| Compound | Space group | Method | Result |
|---|---|---|---|
| Ag2TeS | Cm, no. 8 | r2SCAN+rVV10 shifted to the HSE06 gap | refractive index at long wavelengths 3.43; electronic permittivity 11.8; refractive index at 589 nm 3.56; birefringence at long wavelengths 0.838; birefringence at 589 nm 0.886; onset of direct absorption at 1 per μm 1.35 eV |
| Np2PdBaS4 | Cmcm, no. 63 | r2SCAN shifted to the HSE06 gap | refractive index at long wavelengths 2.95; electronic permittivity 8.69; refractive index at 589 nm 3.08; birefringence at long wavelengths 0.200; birefringence at 589 nm 0.142; onset of direct absorption at 1 per μm 0.98 eV |
| C5H16CrN2O4 | P-1, no. 2 | r2SCAN+rVV10 shifted to the HSE06 gap | refractive index at long wavelengths 1.75; electronic permittivity 3.05; refractive index at 589 nm 1.78; birefringence at long wavelengths 0.019; birefringence at 589 nm 0.019; Abbe number 28 |
| Rb2Ni3Se4 | Fmmm | r2SCAN+rVV10 shifted to the HSE06 gap | refractive index at long wavelengths 2.57; electronic permittivity 6.61; refractive index at 589 nm 3.01; birefringence at long wavelengths 0.109; birefringence at 589 nm 0.096; onset of direct absorption at 1 per μm 2.20 eV |